Computed values

crystal, symmetry, system, functional, result
YTlSe2, "R-3m, rhombohedral", carriers: electrons, "PBEsol, with HSE06's band energies", acoustic-phonon resistivity share ρ_ac/ρ for electrons (nearest 5%) 10 %; electron density-of-states effective mass (HSE06) 3.12 m₀
HgBaO2, "R-3m, rhombohedral", -, "PBEsol, with HSE06's band energies", "acoustic-phonon resistivity share ρ_ac/ρ for electrons (nearest 5%) 5 %; τ_m (electrons) 7 fs; best-axis electron mobility from a full-matrix-element calculation 17 cm²/Vs; abs(S) at n_e = 10¹⁸ cm⁻³ (same model) 560 uV/K; electron density-of-states effective mass (HSE06) 2.33 m₀; ab-plane electron mobility μ_e for tetragonal, trigonal or hexagonal symmetry 17 cm²/Vs"